Within r2SCAN+rVV10, trigonal CuScS2(11-20)/cubic SrTiO3(100) is found to have an interface separation energy of 1.17 J/m2, a shortest nearest-neighbour distance across the interface of 2.01 Å and an interfacial dipole energy of 0.884 eV.
tetragonal Cu2S(100)/cubic InSb(110) was studied in r2SCAN+rVV10, where its interface separation energy equals 0.44 J/m2, its shortest nearest-neighbour distance across the interface equals 2.56 Å and its interfacial dipole energy equals 0.48 eV.
Within r2SCAN+rVV10, rhombohedral KNdS2(10-14)/tetragonal ZnSnAs2(110) is found to have an interface separation energy of 0.52 J/m2, a shortest nearest-neighbour distance across the interface of 2.44 Å and an interfacial dipole energy of -0.93 eV.
Within r2SCAN+rVV10, perovskite PrScO3(100)/tetragonal HgCdTe2(100) [zincblende (110)] is found to have an interface separation energy of 0.48 J/m2, a shortest nearest-neighbour distance across the interface of 2.20 Å and an interfacial dipole energy of -0.35 eV.
hexagonal Ta4AlC3(0001)/orthorhombic SrSnO3(001) was studied in r2SCAN+rVV10 (remark: this method failed a lab check: work of separation), where its interface separation energy equals 3.64 J/m2.
Within r2SCAN+rVV10, tetragonal Sn(110)/orthorhombic NbB(010), lattice match 3 is found to have an interface separation energy of 3.34 J/m2, a shortest nearest-neighbour distance across the interface of 2.81 Å and a contact potential Vc of 0.433 eV.
Within r2SCAN+rVV10, monoclinic Ti8Se3(20-1)/orthorhombic Nb3B4(001) is found to have an interface separation energy of 4.60 J/m2, a shortest nearest-neighbour distance across the interface of 2.33 Å and a contact potential Vc of -0.32 eV.
Within r2SCAN+rVV10, trigonal HfS2(0001)/orthorhombic KAs(010) is found to have an interface separation energy of 0.44 J/m2, a shortest nearest-neighbour distance across the interface of 3.02 Å and an interfacial dipole energy of 3.09 eV.
Within r2SCAN+rVV10, 4H-CdBr2(0001) [4H polytype]/tetragonal PdSe(100) is found to have an interface separation energy of 0.280 J/m2, a shortest nearest-neighbour distance across the interface of 3.05 Å and an interfacial dipole energy of -0.271 eV.
Pd(001) on Al2SiO5(101) (andalusite structure) was studied in r2SCAN+rVV10 (remark: this method failed a lab check: a work of adhesion's change between two substrates), where its work of interfacial separation per unit area equals 1.02 J/m2, its work of adhesion (lesser of the work of separation and twice the metal surface energy) equals 1.02 J/m2 and its contact angle equals 121 °.
Within r2SCAN+rVV10, double-layer Bi is found to have a separation work of 0.383 J/m2, a tangential interface stiffness (Kt) of 39.3 GPa/nm and an interlayer gap between outermost atomic planes of 2.66 Å.
Within r2SCAN+rVV10, I4/mmm TiAl3(101) on R3m InSe(0001) (remark: this method failed a lab check: work of separation) is found to have an interface separation energy of 1.19 J/m2.
cubic YIr2(100)/cubic ScB12(100) was studied in r2SCAN+rVV10, where its interface separation energy equals 4.26 J/m2, its shortest nearest-neighbour distance across the interface equals 2.05 Å and its contact potential Vc equals -1.86 eV.
R-3c LaCuO3(10-14) on Pm-3m SrTiO3(110) was studied in r2SCAN+rVV10 (remark: this method failed a lab check: work of separation), where its interface separation energy equals 2.84 J/m2.
trigonal CaMg2Bi2(0001)/hexagonal WS2(0001) was studied in r2SCAN+rVV10, where its interface separation energy equals 0.391 J/m2, its shortest nearest-neighbour distance across the interface equals 2.79 Å and its interfacial dipole energy equals -0.324 eV.
Within r2SCAN+rVV10, tetragonal Ba2Nb5O9(001)/tetragonal K2MgH4(001) (remark: this method failed a lab check: work of separation) is found to have an interface separation energy of 1.68 J/m2.
orthorhombic ZnGeN2(010)/orthorhombic AlGaN2(100) [wurtzite (11-20)] was studied in r2SCAN+rVV10, where its interface separation energy equals 4.68 J/m2, its shortest nearest-neighbour distance across the interface equals 1.86 Å and its interfacial dipole energy equals 0.689 eV.
Within r2SCAN+rVV10, orthorhombic CaTi2O4(001)/tetragonal CuAl2(101) is found to have an interface separation energy of 1.55 J/m2, a shortest nearest-neighbour distance across the interface of 1.81 Å and a contact potential Vc of -1.79 eV.
Within r2SCAN+rVV10, half-Heusler LiZnN(110)/rhombohedral BaTiO3(11-20) is found to have an interface separation energy of 1.24 J/m2, a shortest nearest-neighbour distance across the interface of 1.81 Å and an interfacial dipole energy of 0.398 eV.
Within r2SCAN+rVV10, fcc Pt(100)/cubic NaF(100) (remark: this method failed a lab check: work of separation) is found to have an interface separation energy of 0.472 J/m2.
Within r2SCAN+rVV10, cubic Ho2O3(110)/InSe(0001) [P6_3/mmc] is found to have an interface separation energy of 0.40 J/m2, a shortest nearest-neighbour distance across the interface of 2.87 Å and an interfacial dipole energy of -0.15 eV.
Within r2SCAN+rVV10, Pm-3m ZrRu(110) on Fm-3m CeO2(110) (remark: this method failed a lab check: work of separation) is found to have an interface separation energy of 2.55 J/m2.
Within r2SCAN+rVV10, fcc Cu(100)/cubic AlAs(100) (remark: this method failed a lab check: work of separation) is found to have an interface separation energy of 2.35 J/m2.
fcc Ag(110)/orthorhombic BaPdS2(110) was studied in r2SCAN+rVV10 (remark: this method failed a lab check: work of separation), where its interface separation energy equals 0.719 J/m2.
Within r2SCAN+rVV10, cubic InAs(110)/PbFCl-type BaHBr(001) is found to have an interface separation energy of 0.20 J/m2, a shortest nearest-neighbour distance across the interface of 3.11 Å and an interfacial dipole energy of -0.03 eV.
fcc Rh(110)/TiO2(101) [I4_1/amd], lattice match 2 was studied in r2SCAN+rVV10 (remark: this method failed a lab check: work of separation), where its interface separation energy equals 1.56 J/m2.
Within r2SCAN+rVV10, rhombohedral ZnSnF6(01-12)/rhombohedral RbSmS2(10-14) is found to have an interface separation energy of 0.30 J/m2, a shortest nearest-neighbour distance across the interface of 2.46 Å and an interfacial dipole energy of 0.82 eV.
Within r2SCAN+rVV10, I4/m Nb5Te4(110) on R-3c Ga2O3(01-12) (remark: this method failed a lab check: work of separation) is found to have an interface separation energy of 0.72 J/m2.
Pm-3m PbTiO3(110) on Pmc21 InGaN2(100) [wurtzite (11-20)] was studied in r2SCAN+rVV10, where its interface separation energy equals 1.60 J/m2, its shortest nearest-neighbour distance across the interface equals 1.88 Å and its interfacial dipole energy equals -1.58 eV.
orthorhombic AlGaN2(100) [wurtzite (11-20)]/tetragonal Si3Ge(112) [diamond structure (110)] was studied in r2SCAN+rVV10, where its interface separation energy equals 2.36 J/m2, its shortest nearest-neighbour distance across the interface equals 1.78 Å and its interfacial dipole energy equals -0.56 eV.
Within r2SCAN+rVV10, I41/a SrZnF4(001) on Fm-3m MgS(100) is found to have an interface separation energy of 1.30 J/m2, a shortest nearest-neighbour distance across the interface of 1.96 Å and an interfacial dipole energy of 0.73 eV.
Within r2SCAN+rVV10, Fm-3m Au(100) on Pnma CaSc2O4(001) (remark: this method failed a lab check: work of separation) is found to have an interface separation energy of 1.12 J/m2.